Formula & Space group & System & Method & Result \\
\hline
Li2CaSiO4 & I-42m & electrons & r2SCAN with spin–orbit coupling & 300 K Seebeck coefficient when doped to 1e+18 carriers per cubic centimeter -407 μV/K; 300 K Seebeck coefficient when doped to 1e+19 carriers per cubic centimeter -216 μV/K; 300 K Seebeck coefficient when doped to 1e+20 carriers per cubic centimeter -70 μV/K \\
CaTeO$_{4}$ & Pbcn, orthorhombic & p-type carriers & HSE06 with spin–orbit coupling & 300 K Seebeck coefficient when doped to 1e+18 carriers per cubic centimeter 702 μV/K; 300 K Seebeck coefficient when doped to 1e+19 carriers per cubic centimeter 504 μV/K; 300 K Seebeck coefficient when doped to 1e+20 carriers per cubic centimeter 308 μV/K; 300 K Seebeck coefficient when doped to 1e+21 carriers per cubic centimeter 134 μV/K \\